With r2SCAN, we obtain for ordered Ba₀.₅Sr₁.₅Ge in Pmc2₁ a shear modulus G of 17.0 GPa, a Young's modulus E of 42.6 GPa, a Poisson ratio of 0.25, a theoretical density of 4.30 g/cm^3, a hydrostatic bulk modulus of 28.8 GPa and a universal anisotropy of 0.19.
Calculations on Cs₂LiPuF₆ in Fm-3m with HSE06 yield a computed minimum direct band gap of 4.07 eV.
With r2SCAN, we obtain for Ba2CuAg in Amm2 an imaginary part of the dielectric constant due to interband transitions at 3 eV of 6.7 and an imaginary part of the dielectric constant due to interband transitions at 5 eV of 2.3.
Calculations on ScAu₈Zn₄ in I4/mmm with r2SCAN yield a DOS at E_F of 0.33 per eV per atom.
With r2SCAN, we obtain for MgZn₂N₂ in P-3m1 a computed minimum direct band gap of 0.69 eV.
With r2SCAN+U, we obtain for Mn₃Ti₃Sn₂O₁₆ in Cm a hole effective mass along the b axis of 2.0 mₑ.
Calculations on Cu₂Al₂SeS₃ in C2 with r2SCAN yield a TD-DFT optical penetration depth δ_p at λ = 30.4 nm of 81.1 nm, a TD-DFT optical penetration depth δ_p at λ = 58.4 nm of 18.4 nm, a TDDFT reflectance at 30.4 nm of 0.21 % and a TDDFT reflectance at 58.4 nm of 8.4 %.
With r2SCAN, we obtain for ErFeB₄ in Pbam a mean Er Bader volume of 12.5 Å^3, a mean Fe Bader volume of 9.7 Å^3 and a mean B Bader volume of 8.5 Å^3.
With r2SCAN, we obtain for CaBe2Ge2-type LaIr₂Si₂ a total magnetic moment per atom of 0.00 μ_B/atom.
With r2SCAN, we obtain for YTa₃O₉ in P2₁/m a theoretical density of 8.01 g/cm^3, a formation energy with respect to competing phases of 1 meV/atom and an atomisation energy per atom of 7.43 eV atom⁻¹.
With CHGNet 0.3.0 (machine-learned potential), we obtain for wurtzite CdTe in P63mc (+1% uniaxial strain along [0001]) a lowest zone-centre optic mode frequency (negative when imaginary) of 15.73 1/cm.
With r2SCAN + SOC, we obtain for mobile holes (h⁺) in AsPO₄ in Pnma a Seebeck coefficient α for a doping density of 1e+18/cm³ at 600 K of 828 uV/K, a Seebeck coefficient α for a doping density of 1e+19/cm³ at 600 K of 630 uV/K, a Seebeck coefficient α for a doping density of 1e+20/cm³ at 600 K of 432 uV/K and a Seebeck coefficient α for a doping density of 1e+21/cm³ at 600 K of 237 uV/K.
With PBEsol, we obtain for GeC in Iba2 a density of states within about 0.2 eV of the Fermi energy of 0.033 states/eV per atom.
Calculations on V₄Cu in Fmmm (external pressure of 12 GPa) with MACE-MPA-0 (machine-learned potential) yield an incompressibility of 229 GPa.
With r2SCAN, we obtain for ZnSe (110) with a Pd overlayer a specific interfacial energy of 0.504 J/m2.
With r2SCAN+rVV10, we obtain for Ba₂Pt₄SnBi₃ in P-4m2 a nearest-neighbour bond length d(Pt–Bi) of 2.74 angstrom, a nearest-neighbour bond length d(Pt–Sn) of 2.74 angstrom and a nearest-neighbour bond length d(Ba–Pt) of 3.58 angstrom.